When La2S3 (space group #62) is calculated with HSE06 hybrid DFT, the theoretical minimum direct band gap is 1.53 eV and the theoretical SOC-corrected band gap is 1.52 eV. In the lab, La2S3 (phase not stated) shows a band gap of 2.8 eV. In the lab, La2S3 (γ, Th3P4-defect structure, I-43d) shows an optical gap of 2.8 eV.
When LaNi4In (space group #65) is calculated with r2SCAN meta-GGA, the spectral extent of optical hyperbolicity is 0.00 eV and the mean ε2 over 800–2500 nm (interband only, no Drude term) is 48.